Calculated properties

When Au3Cl3F4 in P-1, No. 2 is calculated with r²SCAN+rVV10, the conventional cell volume (20 atoms) is 416.4 Å³ and the volume per atom is 20.82 Å³.

When La3Ga in P63/mmc, No. 194 is calculated with DFT (PBE), the conventional cell volume (Z = 2) is 241.8 Å³.

We ran DFT-LDA on InGaN2 in P-4m2, No. 115 and found that its conventional cell volume is 52.61 Å³, its number of formula units Z is 1 and its volume per atom is 13.15 Å³.

When B11 TiAu is calculated with DFT (r2SCAN), the conventional cell volume is 67.43 Å³ and the number of formula units Z is 2.

When RbK2PuO5 in Immm, No. 71 is calculated with r²SCAN+U, the conventional cell volume (18 atoms) is 330.7 Å³ and the volume per atom is 18.37 Å³.

When MgZnSe2 in R-3m, No. 166 is calculated with DFT (PBE), the conventional cell volume (hexagonal axes) is 241.9 Å³ and the number of formula units Z is 3.

When Cs3RbBi4H4 in P1 is calculated with DFT (PBEsol), the conventional cell volume is 410.9 Å³ and the number of formula units Z is 1.

We ran rMS-RPBEl on CuAu-type copper indium disulfide and found that its conventional cell volume is 86.82 Å³, its number of atoms in the cell is 4 and its volume per atom is 21.70 Å³.

We ran DFT (PBEsol) on YVO3 in Pm-3m and found that its conventional cell volume (Z = 1) is 53.59 Å³.

When LuSe2 in C2/m, No. 12 is calculated with PET-MAD-S 1.6+D3(BJ) (machine-learned potential), the conventional cell volume (12 atoms) is 294.2 Å³ and the volume per atom is 24.52 Å³.

We ran mBEEF on CaBiSeS in R3m and found that its conventional cell volume (hexagonal axes) is 319.7 Å³ and its number of formula units Z is 3.

When PtCu in P4/mmm is calculated with EAM (force field), the conventional cell volume (2 atoms) is 25.58 Å³.